Task: estimate the DFT (PBEsol) result for fergusonite YNbO4 (C2/c).
Answer: unit cell volume (24 atoms) 289.9 Å³

Q: What does DFT (PBEsol) give for Ba2 In1 Nb1 O6 (P4/mmm, tetragonal)?
A: The unit cell volume is 142.4 Å³ and the number of atoms in the cell is 10.

Q: What does N12 give for Al1 Ga1 P2 (R3m, rhombohedral)?
A: The unit cell volume (hexagonal axes) is 237.5 Å³ and the number of atoms in the cell is 12.

Task: estimate the DFT (PBEsol) result for Al1 N4 Ta1 Ti2 (P63/mmc, hexagonal).
Answer: unit cell volume (Z = 2) 150.2 Å³

Task: estimate the r2SCAN+rVV10 result for tetragonal BiOCl (P4/nmm).
Answer: unit cell volume 111.6 Å³, number of atoms in the cell 6 and volume per atom 18.60 Å³

Q: What does PET-OMat-S (machine-learned potential) give for Ge2 N8 Si1 Sn3 (Pm, monoclinic)?
A: The unit cell volume is 202.6 Å³ and the number of formula units Z is 1.

Q: What does r2SCAN meta-GGA give for Th3Mn2Ge7 (Cmmm)?
A: The unit cell volume is 486.7 Å³ and the number of atoms in the cell is 24.

Q: What does DFT (PBEsol) give for Hf2Ga3Si (Fddd)?
A: The unit cell volume is 826.2 Å³ and the number of atoms in the cell is 48.